Computed values

Compound & Space group & System & Method & Calculated VBM–CBM gap [eV] \\
\hline
WPtCd intermetallic & No. 129 & +3% (001) biaxial strain, out-of-plane dimension fixed & SG4 & 0.00 \\
Ni$_5$(SeO$_3$)$_4$Cl$_2$ & No. 2 & - & HSE06 hybrid DFT & 4.18 \\
1T-hafnium ditelluride & No. 164 & - & LDA (VWN) & 0.00 \\
CdSnZn$_2$Te$_4$ (cadmium tin zinc telluride) & No. 40 & - & AM05 & 0.55 \\
TaNi intermetallic & No. 51 & - & PBEsol+DMFT & 0.00 \\
HfZrSSe$_3$ & No. 6 & - & HSE06+D3(BJ) & 1.18 \\
MgCdCu & P4/nmm & on the lattice of MgAgCu & HSE06 hybrid DFT & 0.00 \\
Ca$_3$Mg$_7$Rh$_4$ intermetallic & No. 12 & - & r2SCAN meta-GGA & 0.00 \\